Calculated properties

Formula & Space group & Case & Method & Remark & Result \\
\hline
WRh3Ga2 & P4/mmm & - & r²SCAN & - & ε$_2$ at 0.5 eV excluding the intraband (Drude) term 25; ε$_2$ at 0.75 eV excluding the intraband (Drude) term 32; ε$_2$ at 1 eV excluding the intraband (Drude) term 32; ε$_2$ at 1.25 eV excluding the intraband (Drude) term 34; ε$_2$ at 1.5 eV excluding the intraband (Drude) term 32; ε$_2$ at 2 eV excluding the intraband (Drude) term 26 \\
CaAl$_2$C$_2$ & P$\bar{3}$m1 & - & DFT-LDA & - & volume 12.5 A^3/atom \\
Ti$_2$BeB$_3$ & Imm2 & - & phonons alone in r²SCAN, at 300 K & - & r2SCAN electron mean free path at 300 K 13.3 nm \\
K$_3$Sr$_2$MoO$_6$ & C2/m & - & r²SCAN+U & - & computed minimum direct band gap 1.54 eV \\
In6AlGaAs8 & Amm2 & - & B1WC & - & computed direct gap E$_g$,dir 0.733 eV \\
Ti$_2$Zn$_2$C & R$\bar{3}$m & - & r²SCAN & - & electronic density of states at the Fermi level N(E$_F$) 0.38 per eV per atom \\
Mg$_5$STe$_4$ & I$\bar{4}$m2 & - & vdW-DF-cx & doubtful & hole conductivity effective mass (directional harmonic mean) 0.491 m_0 \\
Ti$_2$Zn$_5$Al & Pbam & - & r²SCAN & - & Al quadrupolar coupling constant C$_Q$ (absolute value) 10.1 MHz; highest Al NQR frequency 3.03 MHz \\
AcCd$_3$P$_3$ & P6$_3$/mmc & - & r²SCAN+rVV10 & - & m$_e$* (∥ ab) 0.46 m_0; effective mass of electrons along the crystallographic c axis 0.91 m_0 \\
CsCuHgS2 & P2/c & - & r²SCAN+rVV10 & - & average Bader volume of Cs 36.2 Å^3; average Bader volume of Cu 17.2 Å^3; average Bader volume of Hg 22.4 Å^3; average Bader volume of S 28.3 Å^3 \\
TbCl₂F & C2/c & - & GW (G0W0 from r²SCAN) & 4f levels left out & computed bandgap energy 8.07 eV \\
CuMnTeSe & R3m & - & r²SCAN+rVV10 & - & Mn quadrupolar coupling constant C$_Q$ (absolute value) 11.5 MHz; highest Mn NQR frequency 3.45 MHz; electric field gradient V$_{zz}$ at Te -14.5 ×10²¹ V/m²; tellurium electric field gradient (EFG) asymmetry parameter 0.32; electric field gradient V$_{zz}$ at Se 4.66 ×10²¹ V/m²; selenium electric field gradient (EFG) asymmetry parameter 0.29 \\
Sr$_2$Bi$_2$O$_2$Te$_3$ & C2/m & - & HSE06 + spin-orbit coupling & - & intrinsic thermopower along the second most conductive direction at 600 K 521 uV/K; intrinsic thermopower along the second most conductive direction at 900 K 352 uV/K \\
Pd$_5$Al & Pnma & - & RPBE & - & ΔE_H (RPBE) -0.434 eV; RPBE-calculated adsorption energy E$_{ads}$ for CO -1.54 eV; ΔE_H* − ΔE_CO* from RPBE 1.11 eV \\
monoclinic hafnium oxide & - & Cu–Mg defect pair ($\mathrm{Cu_{i}}$–$\mathrm{Mg_{Hf}}$) & HSE & - & (+1/+2) level relative to the valence band maximum 0.23 eV; (+1/+2) level's depth below the conduction band minimum 5.45 eV; (0/+1) level relative to the valence band maximum 1.13 eV; donor ionization energy (0/+1) 4.56 eV; acceptor ionization energy (-1/0) 3.14 eV; (-1/0) level's depth below the conduction band minimum 2.55 eV \\
Hf2Rh2Cu2InAl & P-4m2 & - & r²SCAN & - & density of states at the Fermi level with spin-orbit coupling 0.55 per eV per atom \\